Within r2SCAN+rVV10, VTa3S6 (P6322, hexagonal) is found to have a conventional cell volume (20 atoms) of 348.0 Å³ and a volume per atom of 17.40 Å³.

Within r2SCAN+rVV10, GaSe (C2/m) is found to have a conventional cell volume (24 atoms) of 629.8 Å³.